HSE06 with spin–orbit coupling gives the In0.0625Al0.75Ga0.1875N/Ga0.6875Al0.3125N interface, (0001) orientation, at the in-plane lattice constant of GaN a conduction band offset Ec(Al0.3125Ga0.6875N) − Ec(In0.0625Al0.75Ga0.1875N) of -0.356 eV, a computed energy gap of In0.0625Al0.75Ga0.1875N of 4.361 eV and a computed energy gap of Ga0.6875Al0.3125N of 3.795 eV.